DFT results

Within PET-OMat-S (machine-learned potential), Bi3F16Fe2Sb (space group Cm) is found to have a cell volume V of 673.1 Å³ and a number of formula units Z of 2. GaIn2Te4 (space group I-42m) was studied in r2SCAN+rVV10, where its unit cell volume (14 atoms) equals 484.1 Å³. Mg5Pt6Au (space group Immm) was studied in DFT (r2SCAN), where its unit cell volume (24 atoms) equals 374.2 Å³. CNTa2Ti2 (space group P-3m1) was studied in vdW-DF3-opt1, where its unit cell volume equals 77.63 Å³ and its number of formula units Z equals 1. CdGeLa2O6 (space group R-3) was studied in DFT (r2SCAN), where its volume of the unit cell (hexagonal axes, 30 atoms) equals 390.9 Å³. Cs5HF4 (space group C2/m) was studied in r2SCAN-L, where its unit cell volume (Z = 2) equals 552.0 Å³ and its volume per atom equals 27.60 Å³. F2OV (space group Cc) was studied in r2SCAN+U, where its conventional cell volume equals 201.3 Å³ and its number of formula units Z equals 4. Within PET-OMat-S (machine-learned potential), 2H-SiC (space group P63mc) is found to have a cell volume of 42.02 Å³ and a number of atoms in the cell of 4.